Compound, Symmetry, System, Functional, Remark, Result
Zr3Ni2PtZn3, P-62m, -, r2SCAN, "metallic, and in good metals electrons carry most of the heat", electronic thermal conductivity by Wiedemann Franz at 300 K (PBEsol) 14 W/(m K); bulk over shear modulus 2.92; longitudinal sound speed 4.91 km/s; transverse sound speed 2.38 km/s; mean sound speed 2.68 km/s; Debye temperature 315 K; minimum lattice thermal conductivity 0.84 W/(m K)
Ba2ZnGa2, Immm, -, r2SCAN, "metallic, and in good metals electrons carry most of the heat", bulk over shear modulus 2.65; longitudinal sound speed 3.03 km/s; transverse sound speed 1.52 km/s; mean sound speed 1.70 km/s; Debye temperature 162 K; minimum lattice thermal conductivity 0.35 W/(m K)
NaAlTe2, I-42d, -, HSE06, -, formation energy -0.82 eV/atom
C12H8Eu2N4O14, C2/c, -, r²SCAN+rVV10, -, electron mass (along c) 13 m_e
Mo3Pt5, P4/mmm, -, PBEsol+DMFT, -, largest lasting moment of a d shell in the paramagnet 0.153 μB; largest instantaneous moment of a d shell 1.772 μB; mass enhancement of the quasiparticles 1.085
GaAl2B2As5, R3m, -, PET-MAD-S 1.6 (machine-learned potential), -, volume 19.1 Å³/atom
V3B3C, Cmcm, -, r2SCAN, -, states at the Fermi level per eV per atom of its element (V 3d) 0.77; states at the Fermi level per eV per atom of its element (B 2p) 0.041; states at the Fermi level per eV per atom of its element (C 2p) 0.086
HfCrMn, Imma, -, r²SCAN + spin-orbit coupling, -, magnetic anisotropy constant 5.01 MJ/m³; magnetic anisotropy energy 0.74 meV per magnetic atom
FePd6, C2/m, -, r2SCAN, -, mean Bader charge (Fe) 0.87 e; mean Bader charge (Pd) -0.15 e
Ni2RhCu, I4/mmm, -, r²SCAN + spin-orbit coupling, -, "orbital moments (spins along c, Ni) 0.050 μB; orbital moments (spins along a, Ni) 0.047 μB; orbital moments (spins along a, Cu) 0.003 μB"
BaMn2Ti2O7, Imm2, -, r2SCAN, -, mean spins with what they induce (Mn) 4.93 μB
Na4CuAuP2, C2/m, -, r2SCAN, -, mean Bader charge (Na) 0.82 e; mean Bader charge (Cu) -0.02 e; mean Bader charge (Au) -0.69 e; mean Bader charge (P) -1.28 e
L12 Fe3Ge, -, at 300 K, r2SCAN, -, median free path (heat carriers) 10 nm; median speed (heat carriers) 2.6 km/s; median lifetime (heat carriers) 4.2 ps
Ba2DyNpO6, C2/m, -, r2SCAN, -, net moment without 4f moments 0.00 μB per formula unit
Y2TiAl3, R-3m, -, r2SCAN, -, resistivity times mean free path along worst axis 65.2 ×10⁻¹⁶ Ω m²
TiRhAs, Pnma, "Zr substitutional on Ti (Zr_Ti), 12.5% Zr", PBEsol, "doubtful: the average over energy may be far from the value at the Fermi level itself, and can even change the other way", density of states within about 0.4 eV of the Fermi level 0.452 states/eV per atom
BaCa6O(PO4)4, R-3m, (11-26) surface, r2SCAN, -, surface energy 0.93 J/m2
delafossite LuAgO2, R-3m, -, r2SCAN, -, volume 15.7 Å³/atom
MnSe3O9, Cc, -, r²SCAN+U, -, net magnetic moment 0.00 μB/atom
K3Au3Bi2, R-3m, -, r²SCAN+rVV10, -, volume 30.1 Å³/atom
SrCaZnAsP, Cmc21, -, r2SCAN, -, "rms displacement at 298 K (Zn, a) 0.089 Å; rms displacement at 298 K (Zn, b) 0.107 Å; rms displacement at 298 K (Zn, c) 0.116 Å; rms displacement at 298 K (As, a) 0.081 Å; rms displacement at 298 K (As, b) 0.085 Å; rms displacement at 298 K (As, c) 0.113 Å"
RbPb3Br7, C2/m, -, r²SCAN + spin-orbit coupling, -, valence spin splitting 0.00 meV; valence spin splitting coefficient α 0.00 eV Å; conduction spin splitting 0.00 meV; conduction spin splitting coefficient α 0.00 eV Å
Ba2SiTe4, P21/m, Fe interstitial (Fe_i), "r²SCAN+rVV10, against HSE06's band edges", -, "defect's donor level, below the conduction-band bottom 0.51 eV; defect's acceptor level, above the valence-band top 1.37 eV; defect's deepest level, from the nearer band edge 0.51 eV"
monoclinic zinc diphosphide, -, -, r2SCAN, -, electron Frohlich coupling 0.155; electron polaron binding 4.8 meV; electron polaron mass 0.32 m_e; hole Frohlich coupling 0.209; hole polaron binding 6.5 meV; hole polaron mass 0.45 m_e
BaMgIr, P4/nmm, -, r2SCAN, -, states at the Fermi level 0.53 per eV per atom
Cs2(OH)I, P21/m, -, r²SCAN+rVV10, -, "electrons per atom (filled shells, I 5p) 5.7; band centre from the valence band top (filled shells, I 5p) -0.85 eV"
SrCo2F6, P-31m, -, r²SCAN+U shifted to the HSE06 gap, -, refractive index at long wavelengths 1.47; electronic permittivity 2.17; refractive index at 589 nm 1.48; birefringence at long wavelengths 0.018; birefringence at 589 nm 0.019; Abbe number 78
Cd3HgS4, R3m, -, SG4, -, volume 25.0 Å³/atom
Li2La2Rh4B, I4/mmm, -, r2SCAN, -, mean interband ε2 from 800 to 2500 nm 22
Na3MoO3F3, R3, electrons, HSE06 + spin-orbit coupling, -, Seebeck coefficient at 300 K (doping 1e+18 per cm³) -633 μV/K; Seebeck coefficient at 300 K (doping 1e+19 per cm³) -435 μV/K; Seebeck coefficient at 300 K (doping 1e+20 per cm³) -242 μV/K; Seebeck coefficient at 300 K (doping 1e+21 per cm³) -83 μV/K
mercury peroxide, Pa-3, at 15 GPa, N12-SX, -, theoretical smallest direct gap 1.351 eV
2H-CuAlO2, P63/mmc, "N on O's site, in the growth that favours it most", r²SCAN with HSE06 band edges, further charges may be stable, formation energy with Fermi level in mid gap 3.24 eV